Computed values

formula & space group & theory & result \\
\hline
TiMoIr3Co3 & Pm, no. 6 & MACE-MPA-0 (machine-learned potential) & cell volume 105.7 Å³; number of atoms in the cell 8 \\
K$_{4}$InTaCl$_{12}$ & R$\bar{3}$m & PET-MAD-S 1.6 (machine-learned potential) & unit cell volume (hexagonal axes) 1558 Å³; number of formula units Z 3; volume per atom 28.85 Å³ \\
W$_{2}$TeSe$_{3}$ & R3m & r²SCAN+rVV10 & cell volume (hexagonal axes) 794.2 Å³; number of formula units Z 6; volume per atom 22.06 Å³ \\
Co2B & I4/mcm & DFT (PBEsol) & cell volume V (12 atoms) 100.7 Å³ \\
Li$_{8}$Be$_{4}$SnGe$_{3}$ & P$\bar{4}$3m & MACE-MPA-0 (machine-learned potential) & cell volume V 202.1 Å³; number of formula units Z 1; volume per atom 12.63 Å³ \\
Ni2RhTiO6 & R3, no. 146 & r²SCAN+U & volume of the conventional unit cell (hexagonal axes, Z = 3) 302.7 Å³ \\
Y$_{3}$InO & Pm$\bar{3}$m & BEEF-vdW & unit-cell volume 110.5 Å³; number of atoms in the cell 5 \\
Sc$_{2}$AsP & P4/mmm & r2SCAN meta-GGA & unit cell volume (4 atoms) 78.64 Å³; volume per atom 19.66 Å³ \\
Pb2ThS4 & I-42d & r²SCAN+rVV10 & cell volume V 665.0 Å³; number of atoms in the cell 28 \\
Rb2Se2O7 & C2/c & r2SCAN meta-GGA & unit cell volume (Z = 4) 799.9 Å³; volume per atom 18.18 Å³ \\
SrC$_{2}$-I & - & r2SCAN meta-GGA & volume of the conventional unit cell (Z = 2) 114.5 Å³ \\
NaCuBe$_{2}$As$_{2}$ & P4/nmm & HSEsol & unit cell volume 180.0 Å³; number of formula units Z 2; volume per atom 15.00 Å³ \\
NaHf$_{2}$PS$_{2}$ & P$\bar{3}$m1 & r2SCAN meta-GGA & unit cell volume 114.0 Å³; number of atoms in the cell 6; volume per atom 19.00 Å³ \\
CaY$_{3}$Ag$_{4}$ & P4/mmm & r2SCAN meta-GGA & volume of the conventional unit cell (Z = 1) 192.0 Å³ \\
Y2InGaAl4 & P4/mmm & MACE-MPA-0 (machine-learned potential) & volume of the conventional unit cell 162.9 Å³; number of formula units Z 1; volume per atom 20.36 Å³ \\
PdCrBr6 & C2/m & r²SCAN+U+rVV10 & unit cell volume (16 atoms) 441.6 Å³; volume per atom 27.60 Å³ \\